Computed values

r2SCAN+rVV10 gives BC₃ in P6/mmm a density of 1.84 g/cm³, an energy above competing phases of 245 meV/atom, a cohesive energy of 7.15 eV/atom and a states at Fermi level of 0.03 per eV per atom.